First-principles data

orthorhombic Hf2Ti2Mn3Ir [Pmmm, No. 47], (100) plane strained biaxially by +1.6% by DFT (PBEsol) → a 3.039 angstrom, lattice constant b 4.412 angstrom, c 8.813 angstrom, mass per unit volume 11.38 g cm⁻³, average nearest-neighbor distance 2.648 angstrom, shortest center-to-vertex distance in the Mn coordination polyhedron 2.607 angstrom
monoclinic CaSnP4O12 [C2/c, No. 15] by r2SCAN meta-GGA → 2p-projected electron count per O site in the occupied bands 4.9, occupied O 2p band centre relative to the VBM -4.19 eV
cubic MgRu2Sn [Fm-3m, No. 225] by r2SCAN meta-GGA → Im ε_inter at ħω = 0.5 eV 20, Im ε_inter at ħω = 0.75 eV 5.6, Im ε_inter at ħω = 1 eV 3.0, Im ε_inter at ħω = 1.25 eV 2.3, Im ε_inter at ħω = 1.5 eV 2.8, Im ε_inter at ħω = 2 eV 8.2
Pnnm FeP2(010) on R-3m Sr3V2O8(0001) by r2SCAN+rVV10 → ideal work of separation (W_sep) 0.427 J m-2, d_min (film–substrate) 3.24 angstrom, dipole-induced potential shift at the interface 0.805 eV
monoclinic Li2Pb2CuB4O10 [C2/c, No. 15] by r2SCAN+U → 2p-projected electron count per B site in the occupied bands 1.1, occupied B 2p band centre relative to the VBM -5.29 eV, 2p-projected electron count per O site in the occupied bands 5.0, occupied O 2p band centre relative to the VBM -3.55 eV
cubic NaMn7O12 by r2SCAN+U → saturation magnetic polarisation Js 1.54 T, Fermi-level spin polarization 100 %
orthorhombic La2Ni5Cu5 [Pmmm, No. 47] by r2SCAN meta-GGA → bulk elastic modulus 130 GPa
YRh2B2 [I4/mmm] by r2SCAN meta-GGA → C11 323 GPa, C12 140 GPa, C13 51.8 GPa, C33 148 GPa, C44 82.3 GPa, C66 179 GPa
monoclinic CeYC2Br2 [Cm, No. 8] by r2SCAN+rVV10 → electric field gradient Vzz at Y -5.59 ×10²¹ V/m², EFG asymmetry parameter η at the Y site 0.29
tetragonal rubidium hexaiodotellurate(IV), (112) surface, a half-occupied layer of I termination above a half-occupied layer of I and I, from the bulk band edges by HSE06 hybrid DFT → surface electron affinity (EA) 4.4 eV
triclinic Rb2NbS3 [P-1, No. 2] by r2SCAN+rVV10 → E_hull 31 meV per atom, cohesive energy Ec 4.36 eV atom⁻¹, mass per unit volume 3.17 g cm⁻³
pyrochlore-type scandium pyrosilicate by r2SCAN meta-GGA → Si–O nearest-neighbor distance 1.78 angstrom, Sc–O nearest-neighbor distance 2.01 angstrom
RbK3Cu2As2 [Pm] by r2SCAN+rVV10 → formation energy from the elements -0.4 eV atom⁻¹
tetragonal Ba3CoON2 [P4/mmm, No. 123] by r2SCAN meta-GGA → inverse volume compressibility 64.9 GPa
alpha-germanium monoselenide [Pnma, No. 62], temperature: 300, carriers: holes, doping: 19 by r2SCAN meta-GGA → hole deformation potential Ξh 2.4 eV, clamped-ion permittivity ε∞ used for AMSET transport calculations 12.7
monoclinic Fe2Pt3Cu2 [C2/m, No. 12] by optPBE-vdW → magnetic moment per atom 0.9 μB per atom